Formula, Symmetry, System, Theory, Remark, Result
trigonal HgBe₂SSe₂, P3m1, -, DFT (PBEsol), -, Debye characteristic temperature from elastic data 291.4 K
tetragonal In₂S₃(001)/cubic Si(100), -, -, r2SCAN+rVV10 with HSE06 band edges, -, barrier height for holes going from In₂S₃ to Si -1.54 eV; barrier height for electrons going from Si to In₂S₃ -0.722 eV
tetragonal Cs₂TaSeBr₅, I4mm, -, r2SCAN+rVV10 shifted to the HSE06 gap, -, RI (long-wavelength limit) 2.06; ε_inf 4.24; 589 nm refractive index 2.18; long-wavelength birefringence 0.162; optical birefringence at 589 nm 0.234; photon energy at which the direct absorption coefficient reaches 1 μm⁻¹ 3.14 eV
orthorhombic LiVO₂(TeO₃), P2₁2₁2₁, interstitial H, r2SCAN with HSE06 band edges, -, "zero-phonon energy for hole capture at a centre of charge 0 2.02 eV; Franck–Condon relaxation energy on hole trapping by the 0 charge state 0.64 eV; free-to-bound emission peak (radiative hole capture, initial q = 0) 1.39 eV; emission linewidth at room temperature for hole capture by the 0 charge state 0.65 eV"
NbV2Ru, Fm-3m, -, r2SCAN meta-GGA, -, unscreened plasma energy of the conduction electrons 6.11 eV; energy of the lowest plasmon mode 10.90 eV; localized surface plasmon resonance quality factor −ε1/ε2 at 633 nm 0.16; solar absorptance at zero transmittance 30 %; VLT (10 nm film) 11 %; average interband ε₂ between 800 and 2500 nm 69
alpha-boron, -, free carriers (electrons), r2SCAN + SOC, -, maximum power factor divided by relaxation time at room temperature 32 ×10¹⁰ W/(m K² s); maximum power factor divided by relaxation time at 600 K 80 ×10¹⁰ W/(m K² s); maximum power factor divided by relaxation time at 900 K 120 ×10¹⁰ W/(m K² s)
P-3m1 ZrS2(0001) on Fm-3m Cs2SnCl6(111), -, -, r2SCAN+rVV10 with HSE06 band edges, -, barrier height for holes going from ZrS₂ to Cs₂SnCl₆ 1.06 eV; barrier height for electrons going from Cs₂SnCl₆ to ZrS₂ -1.19 eV
B2 SrCd, -, -, r2SCAN meta-GGA, -, interband ε2 at 3 eV 3.8; interband ε2 at 5 eV 3.0
cubic ZrC(100) on cubic GaSb(110), -, -, r2SCAN+rVV10 with HSE06 band edges, this method failed a lab check: a barrier's change between two metals on one substrate, n-type Schottky barrier height 0.49 eV; p-type Schottky barrier height 0.13 eV
Tl2HfSeS2, P21/m, -, r2SCAN+rVV10, -, volume per atom 25.9 Å³/atom
hexagonal ScTiCu, P6̄2m, -, DFT (PBEsol), -, ΔEf -0.06 eV atom⁻¹
orthorhombic HgBeSe₂, Pna2₁, "Se on the Hg site, at the chemical potential limit most favorable to the defect", r2SCAN with HSE06 band edges, -, defect formation energy at the valence band maximum (q = +2) 0.83 eV; defect formation energy at the valence band maximum (q = +1) 0.97 eV; defect formation energy at the valence band maximum (q = 0) 1.39 eV; defect formation energy at the valence band maximum (q = -1) 2.98 eV; defect formation energy at the valence band maximum (q = -2) 4.20 eV
rhombohedral AlGeS, R3̄m, -, HSE06 hybrid DFT, -, ΔEf -0.65 eV atom⁻¹
orthorhombic LiLa₄CuO₈, Cmmm, -, r2SCAN shifted to the HSE06 gap, -, RI (long-wavelength limit) 2.15; ε_inf 4.62; 589 nm refractive index 2.22; long-wavelength birefringence 0.095; optical birefringence at 589 nm 0.133; Abbe value 19
monoclinic Ir(SH)S, P2₁/m, -, r2SCAN+rVV10 shifted to the HSE06 gap, -, refractive index at 589 nm normal to the bc plane 2.79; refractive index along the b axis at 589 nm 3.10; refractive index n in the crystallographic c direction at λ = 589 nm 3.11
Ag2MgGeTe4, I-4, temperature: 300, r2SCAN+rVV10, -, "κph ∥ c (300 K, BTE, r2SCAN) 0.81 W m-1 K-1"